Simulation summary

With r2SCAN, we obtain for CaMg2Cu in P4/nmm a reflectance at a wavelength of 450 nm of 77 %, a reflectance at a wavelength of 550 nm of 83 %, a reflectance at a wavelength of 633 nm of 81 % and a reflectance at a wavelength of 650 nm of 81 %.
Calculations on orthorhombic AlIn3La2 in Fmmm, orthorhombic with r2SCAN yield a reflectance at a wavelength of 450 nm of 48 %, a reflectance at a wavelength of 550 nm of 54 %, a reflectance at a wavelength of 633 nm of 60 % and a reflectance at a wavelength of 650 nm of 60 %.
Calculations on Hf3NiZn2Al3 in P-62m with r2SCAN yield a reflectance at a wavelength of 450 nm of 53 %, a reflectance at a wavelength of 550 nm of 56 %, a reflectance at a wavelength of 633 nm of 56 % and a reflectance at a wavelength of 650 nm of 56 %.
Calculations on Sr2Ir3CuAs4 in P-4m2 with r2SCAN yield a reflectance at a wavelength of 450 nm of 36 %, a reflectance at a wavelength of 550 nm of 42 %, a reflectance at a wavelength of 633 nm of 53 % and a reflectance at a wavelength of 650 nm of 56 %.
With r2SCAN, we obtain for tetragonal Cu4HfSc in P4/mmm, tetragonal a reflectance at a wavelength of 450 nm of 50 %, a reflectance at a wavelength of 550 nm of 50 %, a reflectance at a wavelength of 633 nm of 50 % and a reflectance at a wavelength of 650 nm of 50 %.
Calculations on MnPdCu6 in P-6m2 with r2SCAN yield a reflectance at a wavelength of 450 nm of 58 %, a reflectance at a wavelength of 550 nm of 61 %, a reflectance at a wavelength of 633 nm of 60 % and a reflectance at a wavelength of 650 nm of 60 %.
With r2SCAN, we obtain for tetragonal Ge2NdPt2 in I4/mmm, tetragonal a reflectance at a wavelength of 450 nm of 39 %, a reflectance at a wavelength of 550 nm of 44 %, a reflectance at a wavelength of 633 nm of 48 % and a reflectance at a wavelength of 650 nm of 50 %.
With r2SCAN, we obtain for orthorhombic GaPd5 in Cmmm, orthorhombic a reflectance at a wavelength of 450 nm of 57 %, a reflectance at a wavelength of 550 nm of 63 %, a reflectance at a wavelength of 633 nm of 68 % and a reflectance at a wavelength of 650 nm of 68 %.
Calculations on SrCu3In3 in Pmmn with r2SCAN yield a reflectance at a wavelength of 450 nm of 60 %, a reflectance at a wavelength of 550 nm of 55 %, a reflectance at a wavelength of 633 nm of 69 % and a reflectance at a wavelength of 650 nm of 71 %.
Calculations on tetragonal Bi4TiZr in I422, tetragonal with r2SCAN+rVV10 yield a reflectance at a wavelength of 450 nm of 58 %, a reflectance at a wavelength of 550 nm of 58 %, a reflectance at a wavelength of 633 nm of 58 % and a reflectance at a wavelength of 650 nm of 58 %.
Calculations on Zr2Pd2In in P4/mbm with r2SCAN yield a reflectance at a wavelength of 450 nm of 53 %, a reflectance at a wavelength of 550 nm of 54 %, a reflectance at a wavelength of 633 nm of 54 % and a reflectance at a wavelength of 650 nm of 55 %.
With r2SCAN, we obtain for tetragonal Ca2Ga3Ir4Sn in P-4m2, tetragonal a reflectance at a wavelength of 450 nm of 56 %, a reflectance at a wavelength of 550 nm of 62 %, a reflectance at a wavelength of 633 nm of 61 % and a reflectance at a wavelength of 650 nm of 60 %.
With r2SCAN, we obtain for tetragonal Ca2Ga4PdRh3 in P-4m2, tetragonal a reflectance at a wavelength of 450 nm of 55 %, a reflectance at a wavelength of 550 nm of 61 %, a reflectance at a wavelength of 633 nm of 64 % and a reflectance at a wavelength of 650 nm of 65 %.
Calculations on orthorhombic HfMo6Nb in Amm2, orthorhombic with r2SCAN yield a reflectance at a wavelength of 450 nm of 59 %, a reflectance at a wavelength of 550 nm of 61 %, a reflectance at a wavelength of 633 nm of 60 % and a reflectance at a wavelength of 650 nm of 61 %.
Calculations on monoclinic C2SSe3Y6 in C2/m, monoclinic with r2SCAN yield a reflectance at a wavelength of 450 nm of 25 %, a reflectance at a wavelength of 550 nm of 26 %, a reflectance at a wavelength of 633 nm of 25 % and a reflectance at a wavelength of 650 nm of 24 %.
With r2SCAN, we obtain for orthorhombic La6Pd5Pt in Immm, orthorhombic a reflectance at a wavelength of 450 nm of 48 %, a reflectance at a wavelength of 550 nm of 53 %, a reflectance at a wavelength of 633 nm of 48 % and a reflectance at a wavelength of 650 nm of 48 %.
With r2SCAN, we obtain for tetragonal Au6CaGe2 in P4/mmm, tetragonal a reflectance at a wavelength of 450 nm of 58 %, a reflectance at a wavelength of 550 nm of 58 %, a reflectance at a wavelength of 633 nm of 63 % and a reflectance at a wavelength of 650 nm of 63 %.
With r2SCAN, we obtain for tetragonal FORu in P41212, tetragonal a reflectance at a wavelength of 450 nm of 34 %, a reflectance at a wavelength of 550 nm of 32 %, a reflectance at a wavelength of 633 nm of 29 % and a reflectance at a wavelength of 650 nm of 31 %.
Calculations on monoclinic Ni2PtRhW in P21/m, monoclinic with r2SCAN yield a reflectance at a wavelength of 450 nm of 63 %, a reflectance at a wavelength of 550 nm of 62 %, a reflectance at a wavelength of 633 nm of 62 % and a reflectance at a wavelength of 650 nm of 62 %.
Calculations on Mg2CrTiN4 in P2/m with r2SCAN yield a reflectance at a wavelength of 450 nm of 36 %, a reflectance at a wavelength of 550 nm of 30 %, a reflectance at a wavelength of 633 nm of 26 % and a reflectance at a wavelength of 650 nm of 25 %.
Calculations on orthorhombic Ni5Pd in Cmmm, orthorhombic with r2SCAN yield a reflectance at a wavelength of 450 nm of 65 %, a reflectance at a wavelength of 550 nm of 74 %, a reflectance at a wavelength of 633 nm of 72 % and a reflectance at a wavelength of 650 nm of 73 %.
With r2SCAN, we obtain for hexagonal MoPTi in P-62m, hexagonal a reflectance at a wavelength of 450 nm of 56 %, a reflectance at a wavelength of 550 nm of 59 %, a reflectance at a wavelength of 633 nm of 60 % and a reflectance at a wavelength of 650 nm of 59 %.
With r2SCAN, we obtain for orthorhombic GaY6Zn5 in Cmmm, orthorhombic a reflectance at a wavelength of 450 nm of 52 %, a reflectance at a wavelength of 550 nm of 51 %, a reflectance at a wavelength of 633 nm of 51 % and a reflectance at a wavelength of 650 nm of 51 %.
Calculations on tetragonal Ni3P4PdY2 in P-4m2, tetragonal with r2SCAN yield a reflectance at a wavelength of 450 nm of 50 %, a reflectance at a wavelength of 550 nm of 48 %, a reflectance at a wavelength of 633 nm of 49 % and a reflectance at a wavelength of 650 nm of 50 %.
Calculations on Pt3Tl2 in P63/mmc with r2SCAN yield a reflectance at a wavelength of 450 nm of 59 %, a reflectance at a wavelength of 550 nm of 66 %, a reflectance at a wavelength of 633 nm of 62 % and a reflectance at a wavelength of 650 nm of 62 %.
Calculations on Co2As in P-62m with r2SCAN yield a reflectance at a wavelength of 450 nm of 52 %, a reflectance at a wavelength of 550 nm of 54 %, a reflectance at a wavelength of 633 nm of 54 % and a reflectance at a wavelength of 650 nm of 54 %.
With r2SCAN, we obtain for monoclinic As2LaRh2 in C2/m, monoclinic a reflectance at a wavelength of 450 nm of 41 %, a reflectance at a wavelength of 550 nm of 45 %, a reflectance at a wavelength of 633 nm of 48 % and a reflectance at a wavelength of 650 nm of 49 %.
Calculations on tetragonal CePa8 in I4/mmm, tetragonal with r2SCAN yield a reflectance at a wavelength of 450 nm of 69 %, a reflectance at a wavelength of 550 nm of 71 %, a reflectance at a wavelength of 633 nm of 72 % and a reflectance at a wavelength of 650 nm of 72 %.
Calculations on tetragonal In8MgSn2 in P4/mmm, tetragonal with r2SCAN yield a reflectance at a wavelength of 450 nm of 88 %, a reflectance at a wavelength of 550 nm of 87 %, a reflectance at a wavelength of 633 nm of 86 % and a reflectance at a wavelength of 650 nm of 87 %.
Calculations on orthorhombic RuSc2Zr in Immm, orthorhombic with r2SCAN yield a reflectance at a wavelength of 450 nm of 49 %, a reflectance at a wavelength of 550 nm of 51 %, a reflectance at a wavelength of 633 nm of 54 % and a reflectance at a wavelength of 650 nm of 53 %.
Calculations on monoclinic Nb4Pt3Rh in C2/m, monoclinic with r2SCAN yield a reflectance at a wavelength of 450 nm of 59 %, a reflectance at a wavelength of 550 nm of 63 %, a reflectance at a wavelength of 633 nm of 64 % and a reflectance at a wavelength of 650 nm of 64 %.
With r2SCAN, we obtain for orthorhombic Mo5Pt3 in Cmmm, orthorhombic a reflectance at a wavelength of 450 nm of 61 %, a reflectance at a wavelength of 550 nm of 63 %, a reflectance at a wavelength of 633 nm of 65 % and a reflectance at a wavelength of 650 nm of 66 %.